Computed values

Q: What does r2SCAN+SOC give for Hf₂InTe₄ (P2/m)?
A: The density of electronic states g(E) within roughly 0.4 eV on either side of the Fermi level is 0.434 states/eV per atom.

Q: What does DFT-PBEsol give for IrPt₅Pd₄Si₅ (C2) (distant dopant pair)?
A: The density of electronic states g(E) within roughly 0.4 eV on either side of the Fermi level is 0.323 states/eV per atom.

Q: What does HISS give for V₂NbTa₂C₅ (R3̄m)?
A: The density of electronic states g(E) within roughly 0.4 eV on either side of the Fermi level is 0.307 states/eV per atom.

Task: estimate the mBEEF result for ScMo₅ (Cmmm).
Answer: density of electronic states g(E) within roughly 0.4 eV on either side of the Fermi level 0.614 states/eV per atom

Task: estimate the DFT-HSE06 result for NaCl-type LuSe.
Answer: density of electronic states g(E) within roughly 0.4 eV on either side of the Fermi level 0.409 states/eV per atom and highest Gamma-point phonon wavenumber of the calculated cell 188.3 cm^-1

Task: estimate the BEEF-vdW result for Ni₆CuAgAl₄ (I4/mmm).
Answer: density of electronic states g(E) within roughly 0.4 eV on either side of the Fermi level 0.491 states/eV per atom

Task: estimate the rMS-RPBEl result for NiPdZn₁₀ (C2/m).
Answer: density of electronic states g(E) within roughly 0.4 eV on either side of the Fermi level 0.258 states/eV per atom

Task: estimate the optPBE-vdW result for VNi2Si3 (P-4m2).
Answer: density of electronic states g(E) within roughly 0.4 eV on either side of the Fermi level 0.654 states/eV per atom

Task: estimate the DFT-r2SCAN result for Pd8CrCu23 (P4/mmm).
Answer: density of electronic states g(E) within roughly 0.4 eV on either side of the Fermi level 0.366 states/eV per atom and largest single-site spin moment (m_max) 3.487 Bohr magnetons

Q: What does DFT-r2SCAN give for Pt3O8 (R-3) (+2% biaxial strain in the (0001) plane)?
A: The density of electronic states g(E) within roughly 0.4 eV on either side of the Fermi level is 0.628 states/eV per atom, the ΔE vs. the undeformed cell is 6.142 meV atom⁻¹ and the average in-plane stress (tensile positive) is 4.746 GPa.

As measured, CrPt3 (Pm-3m) has an ordered moment of 2.22 μB (for Cr, 300 K, ordered alloy).
Task: estimate the MS1 result for L12 CrPt₃ (Pm3̄m).
Answer: density of electronic states g(E) within roughly 0.4 eV on either side of the Fermi level 0.986 states/eV per atom, near-E_F spin polarization 53.34 % and largest single-site spin moment (m_max) 2.949 Bohr magnetons

Task: estimate the BEEF-vdW result for ScU₃Cu₈Si₈ (I4mm).
Answer: density of electronic states g(E) within roughly 0.4 eV on either side of the Fermi level 0.943 states/eV per atom, near-E_F spin polarization 61.98 % and largest single-site spin moment (m_max) 2.150 Bohr magnetons

Q: What does HSE03 give for Sn substituting for Ge in Cr3Ge (Pm-3n) (1 in 8)?
A: The density of electronic states g(E) within roughly 0.4 eV on either side of the Fermi level is 0.599 states/eV per atom.

Q: What does DFT-HSE06 give for Sc₃GeN₂ (P6₃/mmc)?
A: The density of electronic states g(E) within roughly 0.4 eV on either side of the Fermi level is 0.183 states/eV per atom.

Q: What does GFN1-xTB (tight binding) give for Ti₂Se₃ (R3̄) (remark: doubtful: it relaxed to a cell whose proportions differ from the given one's by over 8%)?
A: The density of electronic states g(E) within roughly 0.4 eV on either side of the Fermi level is 2.769 states/eV per atom, the G_Hill is 38.51 GPa, the E_Hill is 94.75 GPa, the C11 is 109.5 GPa, the C12 is 25.87 GPa and the C13 is 41.19 GPa.

Q: What does OFR2 give for TaTe (P6̄m2)?
A: The density of electronic states g(E) within roughly 0.4 eV on either side of the Fermi level is 0.679 states/eV per atom.

Q: What does DFT-PBEsol give for As substituting for Ge (next to 4 Ni, 4 Pd and 1 Ti) in TiPdNi2Ge2 (P4mm) (1 in 8)?
A: The density of electronic states g(E) within roughly 0.4 eV on either side of the Fermi level is 0.906 states/eV per atom, the net spin magnetization integrated over the cell is 0.000 Bohr magnetons and the largest single-site spin moment (m_max) is 0.000 Bohr magnetons.

Task: estimate the OFR2 result for BaSnCuSe3 (P21/m) (remark: doubtful: the average over energy may be far from the value at the Fermi level itself, and can even change the other way).
Answer: density of electronic states g(E) within roughly 0.4 eV on either side of the Fermi level 0.461 states/eV per atom

Task: estimate the AM05 result for Mg5Y3 (Cmmm).
Answer: density of electronic states g(E) within roughly 0.4 eV on either side of the Fermi level 0.849 states/eV per atom

Task: estimate the r2SCAN+D3(BJ) result for a Ga atom occupying a Pt lattice site in Pt₃In₂ (P6₃/mmc) (substituted fraction x = 1/24).
Answer: density of electronic states g(E) within roughly 0.4 eV on either side of the Fermi level 0.250 states/eV per atom

Q: What does vdW-DF-C09 give for Au₉CuAg₂ (Cmmm) (pressurized to 8 GPa)?
A: The density of electronic states g(E) within roughly 0.4 eV on either side of the Fermi level is 0.258 states/eV per atom.

Q: What does DFT-r2SCAN give for BaAgBi (P6̄m2)?
A: The density of electronic states g(E) within roughly 0.4 eV on either side of the Fermi level is 0.141 states/eV per atom.

Q: What does LAK give for a neutral Nb vacancy (next to 6 N) in Nb2CN (P-6m2) (32-atom cell)?
A: The density of electronic states g(E) within roughly 0.4 eV on either side of the Fermi level is 0.381 states/eV per atom.

Q: What does DFT-HSE06 give for In substituting for Au in BaAuGe (P213) (1 in 8)?
A: The density of electronic states g(E) within roughly 0.4 eV on either side of the Fermi level is 0.396 states/eV per atom.